When Sc$_{3}$C$_{4}$ (No. 87) is calculated with r2SCAN, the volume of the unit cell (140 atoms) is 1697 Å³. We ran r2SCAN on ScAl (P21/m) and found that its unit cell volume (4 atoms) is 80.66 Å³.